DFT results

[r2SCAN+rVV10] Er2TiS5 (space group P2_1/m): cell volume V (Z = 2) = 335.5 Å³
[r2SCAN] K3SF (space group Pm-3m): cell volume V (5 atoms) = 126.3 Å³, volume per atom = 25.27 Å³
[r2SCAN+U] orthorhombic yttrium nickelate: cell volume V (Z = 4) = 212.2 Å³, volume per atom = 10.61 Å³
[PET-OMat-S (machine-learned potential)] Ti3Al (space group Pmmn): cell volume V = 134.2 Å³, number of formula units Z = 2, volume per atom = 16.78 Å³
[PBEsol] Ag3CuBr8 (space group R-3m): cell volume V (hexagonal axes) = 875.3 Å³, number of atoms in the cell = 36
[HSE12s] Ta5Pd (space group P-1): cell volume V = 105.0 Å³, number of formula units Z = 1
[Stillinger-Weber (force field)] CdZnSeTe (space group P3m1): cell volume V = 112.3 Å³, number of formula units Z = 1, volume per atom = 28.06 Å³
[r2SCAN] ZnMnSe2 (space group I-42d): cell volume V = 381.3 Å³, number of formula units Z = 4
[AM05] La2InGe (space group Amm2): cell volume V = 230.4 Å³, number of atoms in the cell = 8
[PBEsol] TiNbFe2 (space group Fm-3m): cell volume V = 210.9 Å³, number of atoms in the cell = 16
[r2SCAN] SrCu2GeO4 (space group P3221): cell volume V (24 atoms) = 310.0 Å³
[r2SCAN] Rb3AgSi4 (space group Pmmn): cell volume V (16 atoms) = 516.0 Å³